Simulation summary

formula; space group; system; method; remark; result
Ba2Sb2O7; Imma; -; r2SCAN, harmonic; -; "ratio of the lowest phonon gap's upper edge to its lower (1 if there is no gap) by r2SCAN 1; zero-point energy by r2SCAN 60.3 meV per atom; vibrational entropy at 298 K by r2SCAN 244 J/(mol K)"
ZrSiAs; P4/nmm; -; DFT-r2SCAN; -; "energy above hull 64 meV/atom; cohesive energy 5.23 eV/atom; states at Fermi level 0.30 per eV per atom; unenhanced Sommerfeld coefficient 2.10 mJ/(mol K²); density 5.92 g/cm³"
Cs2VF6; Cmcm; -; r2SCAN+U; -; "vibrational entropy (50 K) 50.4 J/(mol K); vibrational entropy (100 K) 119.7 J/(mol K); vibrational entropy (200 K) 223.2 J/(mol K); vibrational entropy (298 K) 297.0 J/(mol K); vibrational entropy (600 K) 441.9 J/(mol K); vibrational entropy (1000 K) 553.5 J/(mol K)"
Sr2GdNbO6; P21/c; -; DFT-r2SCAN; -; "vibrational entropy (50 K) 20 J/(mol K); vibrational entropy (100 K) 70 J/(mol K); vibrational entropy (200 K) 166 J/(mol K); vibrational entropy (298 K) 243 J/(mol K); vibrational entropy (600 K) 399 J/(mol K); vibrational entropy (1000 K) 522 J/(mol K)"
Ag6Au5Sb; C2/m; -; DFT-r2SCAN; -; "energy above hull 64 meV/atom; cohesive energy 3.08 eV/atom; states at Fermi level 0.30 per eV per atom; unenhanced Sommerfeld coefficient 8.5 mJ/(mol K²); density 13.47 g/cm³; formation energy with spin-orbit coupling -0.003 eV/atom"
V14MoAl; P4/mmm; -; DFT-r2SCAN; -; "energy above hull 45 meV/atom; cohesive energy 4.72 eV/atom; states at Fermi level 1.39 per eV per atom; unenhanced Sommerfeld coefficient 52.5 mJ/(mol K²); density 6.42 g/cm³"
ZrGa3; Pm-3m; -; r2SCAN, harmonic; -; "ratio of the lowest phonon gap's upper edge to its lower (1 if there is no gap) by r2SCAN 1; zero-point energy by r2SCAN 26.2 meV per atom; vibrational entropy at 298 K by r2SCAN 146.4 J/(mol K)"
manganese tetraboride (MnB4); Immm; +1.5% biaxial strain in (001), no Poisson relaxation; PBEsol+DMFT; -; electronic heat capacity coefficient γ 10.975 mJ/(mol K²)
Er6Ni2Ga; Immm; -; DFT-r2SCAN; -; "energy above hull 0.0 meV/atom; states at Fermi level 0.78 per eV per atom; unenhanced Sommerfeld coefficient 16.47 mJ/(mol K²); density 9.39 g/cm³"
TiMo2Cr; F-43m; -; DFT-r2SCAN; -; "energy above hull 133 meV/atom; cohesive energy 4.83 eV/atom; states at Fermi level 0.80 per eV per atom; unenhanced Sommerfeld coefficient 7.60 mJ/(mol K²); density 8.15 g/cm³"
amorphous Hf64Lu36 oxynitride with 50% N; -; -; r2SCAN+rVV10; a learned potential made the glass; "vibrational entropy at 300 K 2.71 k_B per atom; zero-point energy 63.4 meV/atom"
cobalt indate (CoIn2O4); Fd-3m; -; r2SCAN+U; -; "isochoric heat capacity (50 K) 21.0 J/(mol K); isochoric heat capacity (100 K) 57.4 J/(mol K); isochoric heat capacity (200 K) 112.7 J/(mol K); isochoric heat capacity (298 K) 140.0 J/(mol K); isochoric heat capacity (600 K) 164.5 J/(mol K); isochoric heat capacity (1000 K) 170.8 J/(mol K)"
MgMnF6; R-3; -; r2SCAN+U; -; "isochoric heat capacity (50 K) 21.6 J/(mol K); isochoric heat capacity (100 K) 64.8 J/(mol K); isochoric heat capacity (200 K) 125.6 J/(mol K); isochoric heat capacity (298 K) 156.0 J/(mol K); isochoric heat capacity (600 K) 186.4 J/(mol K); isochoric heat capacity (1000 K) 194.4 J/(mol K)"
CaLaCdCu; F-43m; -; DFT-PBEsol; -; "lowest optical phonon at the zone centre (negative if imaginary) 62.31 cm⁻¹; mean linear thermal expansion coefficient at 300 K 16.66 10⁻⁶/K; mean Grüneisen parameter at 300 K 1.494; heat capacity at constant pressure at 300 K 101.88 J/(mol K); entropy at 298.15 K 187.96 J/(mol K)"
Ba5Sr4Ca4; Cm; -; DFT-r2SCAN; -; "energy above hull 13 meV/atom; cohesive energy 1.98 eV/atom; states at Fermi level 0.70 per eV per atom; unenhanced Sommerfeld coefficient 21.4 mJ/(mol K²); density 2.73 g/cm³"
Pd2AuGa; P4/mmm; -; DFT-r2SCAN; -; "energy above hull 50 meV/atom; cohesive energy 4.05 eV/atom; states at Fermi level 0.13 per eV per atom; unenhanced Sommerfeld coefficient 1.20 mJ/(mol K²); density 12.98 g/cm³; formation energy with spin-orbit coupling -0.439 eV/atom"